DFT results

We ran r²SCAN on Gd₂Fe₃Ni₇ in C2/m, No. 12 and found that its unit cell volume (Z = 2) is 335.0 Å³. When Sc₃GaC in Pm3̄m, No. 221 is calculated with PET-OMAD-S (machine-learned potential), the cell volume V is 87.05 Å³, the number of atoms in the cell is 5 and the volume per atom is 17.41 Å³. We ran HSE06 on Zn₂GaO₂N in Cmc2₁, No. 36 and found that its cell volume is 281.8 Å³ and its number of atoms in the cell is 24. We ran r²SCAN on CuAl2-type Ta2Ni in I4/mcm and found that its volume of the unit cell (12 atoms) is 185.4 Å³. When BaMn₂N₂ in P3̄m1, No. 164 is calculated with r²SCAN, the unit cell volume is 73.70 Å³ and the number of formula units Z is 1. When Ca₄La₄IrRu in I4/mmm, No. 139 is calculated with PET-OMat-S (machine-learned potential), the volume of the conventional unit cell is 735.6 Å³ and the number of formula units Z is 2. When rocksalt scandium phosphide in Fm3̄m, No. 225 is calculated with PBE, the unit cell volume (8 atoms) is 149.8 Å³. When germanium(IV) sulfide in P4₂/mnm, No. 136 is calculated with HSE12s, the unit cell volume is 120.0 Å³ and the number of atoms in the cell is 6.